First-principles data

When cubic Br6 Cd1 Cs2 Sr1 (Fm$\bar{3}$m, no. 225) is calculated with r2SCAN, the conventional cell volume is 1519 Å³, the number of atoms in the cell is 40 and the volume per atom is 37.96 Å³.

When trigonal Ag1 Bi1 S2 (P3m1, no. 156) is calculated with r2SCAN+D4, the conventional cell volume (Z = 1) is 97.28 Å³.